Simulation summary

Crystal; Space group; Case; Theory; Remark; Result
Fe3Ni12Ru; P4/mmm, no. 123; -; r²SCAN; -; theoretical band gap 0.0 eV
TiAl(101) on CuAl2-type Ta2Si(101); -; -; r2SCAN+rVV10; -; "work of separation 3.89 J/m²; work of adhesion (at most twice the metal's surface energy) 3.89 J/m²; contact angle 26 degrees; spacing 1.98 Å"
Y2AlGe2; Immm, no. 71; -; r²SCAN; -; "nearest neighbours (Ge–Ge) 2.60 Å; nearest neighbours (Al–Ge) 2.66 Å; nearest neighbours (Y–Ge) 3.03 Å"
TbCu4Al8; I4/mmm, no. 139; (110) slab, half a layer of TbCu2 termination above 2 Al; r²SCAN; -; surface energy 1.5 J/m²
BaCaMg; I4mm, no. 107; +2% biaxial strain in the (110) plane; HSE; -; volume 44 Å³ per atom
Lu4Zr3O12; P1, no. 1; -; r²SCAN; -; "rms displacement along one axis (O, 0 K) 5.4 pm; rms displacement along one axis (O, 300 K) 7.7 pm; rms displacement along one axis (Zr, 0 K) 3.3 pm; rms displacement along one axis (Zr, 300 K) 6.2 pm; rms displacement along one axis (Lu, 0 K) 3.0 pm; rms displacement along one axis (Lu, 300 K) 6.5 pm"
Li3Mg5PbSb3; R3m, no. 160; -; r2SCAN shifted to the HSE06 gap+SOC; -; "refractive index at 589 nm (across c) 3.98; refractive index at 589 nm (along c) 3.89"
BaNbS3; Pm-3m, no. 221; -; r²SCAN; -; "largest atomic moment 0.09 μB; magnetisation 0.02 T; size of the spin polarisation at Fermi level 4 %"
Tl2AuF8; C2/m, no. 12; -; HSE; -; sizes of the largest moments within atomic spheres (Au) 0.60 μB
Cs3KS4; Immm, no. 71; -; r2SCAN+rVV10; -; energy of formation -1.1 eV per atom
K3In3RhO8; R-3m, no. 166; -; HSE; -; sizes of the largest moments within atomic spheres (Rh) 0.64 μB
CuPtGaO4; Imma, no. 74; at 600 K; r²SCAN; -; "lattice thermal conductivity (a) 3.3 W/(m K); lattice thermal conductivity (b) 4.1 W/(m K); lattice thermal conductivity (c) 3.2 W/(m K)"
Ba3Sn2P4; P21/c, no. 14; -; r2SCAN+rVV10; -; "bulk over shear modulus 1.70; longitudinal sound speed 4.08 km/s; transverse sound speed 2.34 km/s; mean sound speed 2.60 km/s; Debye temperature 247 K; minimum lattice thermal conductivity 0.50 W/(m K)"
BaCuAuGe2; I-4m2, no. 119; -; r²SCAN; -; "unscreened plasma energy of free electrons 5.14 eV; least unscreened plasma energy over polarisations 4.83 eV; lowest plasmon 12.61 eV; sunlight absorbed by an opaque piece 47 %; daylight through a 10 nm film 32 %; width of hyperbolic range 0.00 eV"
Ca2Cu3O5; Cmmm; -; r2SCAN+rVV10; -; volume 12 Å³ per atom
CrGeSe3; P21/m; -; r2SCAN+rVV10; -; "nearest neighbours (Ge–Se) 2.47 Å; nearest neighbours (Cr–Se) 2.52 Å"
Y3RuIn; Fmmm, no. 69; -; r²SCAN; -; "quadrupole coupling size (In) 38.4 MHz; highest NQR line (In) 6.33 MHz"
Al2BAs3; I-4m2, no. 119; -1.5% biaxial strain in the (001) plane; DSH; -; theoretical band gap 1.5 eV
C4H12P10S8; P-1; -; HSEsol; -; theoretical smallest direct gap 1.004 eV
BaTmCuS3; Pnma, no. 62; -; r²SCAN; -; "shear modulus 29 GPa; Young's modulus 74 GPa"
AuGeS; Pca21, no. 29; -; r²SCAN; -; resistivity times mean free path along worst axis 47.5 ×10⁻¹⁶ Ω m²
Co2Ni; Immm, no. 71; -; r²SCAN; -; "permittivity at 633 nm (ε1) -9.7; permittivity at 633 nm (ε2) 19"
Ti3NbMo; C2/m, no. 12; -; r²SCAN; -; "plasma frequency 3.57 eV; rms Fermi velocity 2.68 ×10⁵ m/s; resistivity times mean free path 11.1 ×10⁻¹⁶ Ω m²; lowest plasma frequency 2.43 eV; highest plasma frequency 4.62 eV; resistivity times mean free path along best axis 6.94 ×10⁻¹⁶ Ω m²"
Sm3CoGa2; Pnma, no. 62; -; PBEsol+DMFT at 600 K with a fixed double counting; 4f levels left out; magnetic ions' share of the states at the poorer edge of the gap by DMFT, taken as 0 if there is no gap or a wide band sets it 0.00 %
Mo3N2; Immm; (150) surface; r²SCAN; -; work function 3.9 eV
MgCd3SSe3; P3m1; -1.5% biaxial strain in the (0001) plane; r²SCAN; -; mean electron mass 0.15 electron masses
FeBeSi; I4mm, no. 107; -; r²SCAN; -; "nearest neighbours (Fe–Be) 2.28 Å; nearest neighbours (Fe–Si) 2.33 Å"
Cd4S3Te; Cmmm; -; TPSS; doubtful: it includes the strain energy of another functional's geometry; energy of formation -0.4 eV per atom
wurtzite GaN; P63mc; Sc on Ga's site next to interstitial Li; HSE; shallow levels aren't counted; only stable charge 1 e
Pt(NH3)4Cl2·4NH3; P21/c; -; r2SCAN+SOC; -; "valence spin splitting 0.00 meV; valence spin splitting coefficient α 0.00 eV Å; conduction spin splitting 0.00 meV; conduction spin splitting coefficient α 0.00 eV Å"
ScMg2Zn; Cmcm; -; r²SCAN; -; "mean Bader charge (Sc) 1.24 e; mean Bader charge (Zn) -2.92 e"
KNaSrCl4; Imma, no. 74; -; r2SCAN+rVV10; -; energy of formation -2.5 eV per atom